Calculations on the gadolinium manganese silicide GdMnSi (P4/nmm, #129) with BEEF-vdW yield a net moment of 9.31 μB/formula unit. Calculations on TcPt8 (I4/mmm) with r2SCAN yield a magnetic moment of 2.83 μB/formula unit. With r²SCAN+rVV10, we obtain for Ca3AlAs3 (Pnma) a magnetic moment per formula unit of 0.00 μB. With r2SCAN, we obtain for the hafnium selenide Hf3Se4 (P63/m, #176) a magnetic moment per formula unit of 0.00 μB. Calculations on brownmillerite-type AlMnCa2O5 with PBE+U yield a magnetic moment of 4.00 μB/formula unit. Calculations on SbMnO3 (I4mm, #107) with r²SCAN+rVV10 yield a total magnetization of 0.00 μB per formula unit. Calculations on the Zr-V-Mn compound Zr4V3Mn5 (Amm2, #38) with r2SCAN yield a net moment per formula unit of 4.80 μB. Calculations on Mn3Fe3Sn2N2 (P-4m2) with PBE (remark: another spin order may be lower) yield a total magnetic moment of 11.04 μB per formula unit. With r²SCAN+rVV10, we obtain for YO2H2F (P-1, #2) a total spin moment per formula unit of 0.00 μB. Calculations on the Sc-Nb compound Sc5Nb (Cmmm, #65) with r2SCAN yield a magnetic moment per formula unit of 0.49 μB. With r2SCAN, we obtain for dimagnesium iron hexahydride (Mg2FeH6) (Fm-3m, #225) a total magnetic moment per formula unit of 0.00 μB. With PBE, we obtain for the zirconium iron beryllium germanide Zr3Fe3BeGe2 (P-62m, #189) a magnetic moment of 0.00 μB per formula unit. With r²SCAN+U, we obtain for NaNi2InF8 (C2/m) (remark: the magnetic order is undecided) a net magnetic moment of 4.00 μB per formula unit. Calculations on Pt6AuMn (Fm-3m) with WC (remark: not the ground state) yield a total magnetic moment of 4.77 μB/formula unit. Calculations on ZrMo2O8 (C2/m) with r²SCAN+rVV10 yield a net moment of 0.00 μB/formula unit. With r2SCAN, we obtain for NbVO4 (Cmmm) (remark: other calculations of this phase find no net moment) a magnetic moment per formula unit of 2.00 μB. With r²SCAN+U, we obtain for the cesium manganese oxide Cs2MnO3 (Cmcm, #63) (remark: the magnetic order is undecided) a total spin moment of 3.0 μB/formula unit. With r²SCAN+rVV10, we obtain for Cu2ZnSnTe2S2 (C2) a total magnetic moment of 0.00 μB per formula unit. Calculations on rubidium bisulfide (RbSH) (I4/m, #87) with r²SCAN+rVV10 yield a total magnetic moment per formula unit of 0.00 μB. Calculations on the Ta-Ir compound TaIr8 (I4/mmm, #139) with r2SCAN yield a magnetic moment of 0.00 μB/formula unit. Calculations on the indium aluminum oxide InAlO2 (Pna21, #33) with r2SCAN yield a net moment per formula unit of 0.00 μB. With r2SCAN, we obtain for the Ba-Cu-Ga compound BaCu2Ga2 (C2/m, #12) a magnetic moment of 0.00 μB/formula unit. Calculations on the Sr-Ni-Ga-Sn compound Sr6NiGaSn (Immm, #71) with PBE yield a total magnetization of 0.00 μB per formula unit. With HSE06, we obtain for the potassium vanadium oxide K3V2O6 (Cmmm, #65) a magnetic moment per formula unit of 0.00 μB. Calculations on AsTeCl (P63mc, #186) with vdW-DF-cx yield a magnetic moment per formula unit of 0.00 μB. With r2SCAN, we obtain for the palladium zirconium fluoride PdZrF6 (R-3, #148) a magnetic moment per formula unit of 0.00 μB. With r²SCAN+rVV10, we obtain for the lutetium oxide Lu4O5 (C2/m, #12) a net magnetic moment of 0.00 μB per formula unit. With WC, we obtain for titanium(III) nitride (TiN) (P-6m2, #187) a total magnetic moment of 0.46 μB per formula unit. Calculations on InZr2N MAX phase with r2SCAN yield a magnetic moment of 0.00 μB per formula unit. Calculations on NiFrAsO4 (R-3, #148) with r²SCAN+U yield a total spin moment of 0.00 μB per formula unit. With r²SCAN+rVV10, we obtain for BiThPo (I4/mmm, #139) a total spin moment of 0.00 μB per formula unit. With LDA, we obtain for FeC2N2 (P-31m, #162) (remark: the magnetic order is undecided) a magnetic moment of 0.00 μB per formula unit.